DFT results

InAlSiO4 [Pna21] by DFT (r2SCAN) → theoretical least direct gap 2.98 eV